Simulation summary

## La4Ni2GaGe4 (space group C2/m)
r2SCAN results
field gradient Vzz (Ni): 1.50 ×10²¹ V/m²
field gradient's asymmetry (Ni): 0.97
quadrupole coupling size (Ni): 5.88 MHz
highest NQR line (Ni): 3.37 MHz
field gradient Vzz (Ga): -7.81 ×10²¹ V/m²
field gradient's asymmetry (Ga): 0.35

## C26H30I6N4S2 (space group P-1, triclinic)
r2SCAN+rVV10 results
electrons per atom (filled shells, S 3p): 3.6
band centre from the valence band top (filled shells, S 3p): -3.96 eV
electrons per atom (filled shells, I 5p): 5.2
band centre from the valence band top (filled shells, I 5p): -1.10 eV

## Ca2Cu2Al3 (space group C2/m, monoclinic)
r2SCAN results
mean Bader basin volume (Ca): 15.0 Å³
mean Bader basin volume (Cu): 25.7 Å³
mean Bader basin volume (Al): 18.6 Å³

## ScZn3 (space group Cmcm, orthorhombic)
r2SCAN results
states at the Fermi level per eV per atom of its element (Sc 3d): 0.99
states at the Fermi level per eV per atom of its element (Zn 3d): 0.010

## DyPtGa (space group Pnma, orthorhombic)
r2SCAN results
interband ε2 (0.5 eV): 68
interband ε2 (0.75 eV): 59
interband ε2 (1 eV): 41
interband ε2 (1.25 eV): 25
interband ε2 (1.5 eV): 16
interband ε2 (2 eV): 13

## Pnma Cr3C(010) on P63/m AcCl3(10-10)
r2SCAN+rVV10 results
shortest distance across: 2.31 Å
interface dipole: 0.42 eV

## C15H8Br2N2 (space group P-1, triclinic)
r2SCAN+rVV10 results
elastic constant (C44): 4.1 GPa
elastic constant (C55): 5.1 GPa
elastic constant (C66): 3.0 GPa
elastic constant (C14): 0.1 GPa
elastic constant (C15): 1.2 GPa
elastic constant (C16): -0.3 GPa

## FeAlCrO4 (space group P4122), (110) surface
RPBE results
adsorption energy of whole CO2 in RPBE: -0.07 eV

## Zn2MoO4(TeO3) (space group P21, monoclinic), Tm at the Te position
r2SCAN with HSE06 band edges results
unpaired electrons outside 4f shells (charge +3): 0.00
unpaired electrons outside 4f shells (charge +2): 1
unpaired electrons outside 4f shells (charge +1): 0.00
unpaired electrons outside 4f shells (charge 0): 1
unpaired electrons outside 4f shells (charge -1): 0.00

## W3Se4S2 (space group P-6m2, hexagonal), H interstitial
r2SCAN+rVV10 with HSE06 band edges results
remark: further charges may be stable; The perfect crystal gains by a distortion that a defect or a carrier set off in another calculation, so it is probably unstable at 0 K, and these numbers are for the undistorted form
transition level above valence band (+1/-1): 0.97 eV
transition level below conduction band (+1/-1): 0.10 eV

## CsCeCoS3 (space group Cmcm, orthorhombic)
r2SCAN+rVV10 results
nearest neighbours (Co–S): 2.28 Å
nearest neighbours (Ce–S): 2.76 Å
nearest neighbours (Cs–S): 3.48 Å

## MgNiW2O8 (space group P1, triclinic), at 600 kelvin
r2SCAN+U results
lattice thermal conductivity within one 100 nm grain (a): 2.6 W/(m K)
lattice thermal conductivity within one 100 nm grain (b): 2.3 W/(m K)
lattice thermal conductivity within one 100 nm grain (c): 1.8 W/(m K)

## CaTa2O6 (space group Pnma, orthorhombic), neutral O vacancy, lattice site 8d, (x, y, z) = (0.02, 0.54, 0.27), μ_O at the O-rich limit
r2SCAN results
formation energy: 6.51 eV

## CaPdAl (space group Pnma, orthorhombic)
r2SCAN results
field gradient Vzz (Ca): 1.64 ×10²¹ V/m²
field gradient's asymmetry (Ca): 0.02
quadrupole coupling size (Ca): 1.62 MHz
highest NQR line (Ca): 0.347 MHz
field gradient Vzz (Pd): 7.58 ×10²¹ V/m²
field gradient's asymmetry (Pd): 0.70

## NbV2Sn (space group P4/mmm, tetragonal)
r2SCAN results
plasma frequency: 2.70 eV
rms Fermi velocity: 3.09 ×10⁵ m/s
resistivity times mean free path: 22.2 ×10⁻¹⁶ Ω m²
lowest plasma frequency: 2.55 eV
highest plasma frequency: 2.77 eV
resistivity times mean free path along best axis: 21.9 ×10⁻¹⁶ Ω m²

## Zn2SiO4-II
r2SCAN results
largest Pockels coefficient: 0.18 pm/V
largest n3r: 1.06 pm/V
largest n3r over the permittivity along the field: 0.12 pm/V

## BaAg2SnSe2S2 (space group C2, monoclinic)
r2SCAN and r2SCAN+rVV10 results
highest polar longitudinal frequency: 361 cm-1

## Sr2LaGaSe5 (space group Cmc21, orthorhombic)
r2SCAN+rVV10 results
hole mass (along b): 0.45 m_e
hole mass (along a): 2.5 m_e
hole mass (along c): 3.5 m_e

## Fr3Co2Cl8 (space group R-3m)
r2SCAN+U+rVV10 results
electrons per atom (filled shells, Co 3d): 7.1
band centre from the Fermi level (filled shells, Co 3d): -3.74 eV
electrons per atom (filled shells, Cl 3p): 5.6
band centre from the Fermi level (filled shells, Cl 3p): -1.83 eV

## melt-quenched amorphous Nb0.51Ti0.49O2.255
r2SCAN+rVV10 results
remark: a learned potential made the glass; this method failed its lab check; its conductivities tend to be low
Allen-Feldman thermal conductivity (600 K): 1.14 W/(m K)

## wolframite-type ScTaO4
r2SCAN results
bulk modulus: 190 GPa

## Pd12NiSn3 (space group P4/mmm, tetragonal)
optPBE-vdW results
remark: doubtful: the average over energy may be far from the value at the Fermi level itself, and can even change the other way
density of states within about 0.4 eV of the Fermi level: 0.838 states/eV per atom

## Hf3SnO8 (space group P2), interstitial Sn
r2SCAN with HSE06 band edges results
remark: further charges may be stable
zero phonon line (hole capture at charge +2): 2.86 eV
relaxation energy (hole capture at charge +2): 1.24 eV
mean phonon energy (hole capture at charge +2): 60 meV
lower bound on the Huang Rhys factor (hole capture at charge +2): 20.8
classical barrier to nonradiative capture (hole capture at charge +2): 0.53 eV
emission peak if radiative (hole capture at charge +2): 1.62 eV

## SiCl3 (space group R-3, rhombohedral), at a pressure of 4 GPa
HSE06+D3 results
lattice constant a: 5.820 Å
lattice constant c: 19.37 Å
density: 2.357 g/cm³
mean distance to the nearest neighbour: 2.013 Å
shortest distance from Si to its first shell of neighbours: 2.013 Å
longest distance from Si to its first shell of neighbours: 2.013 Å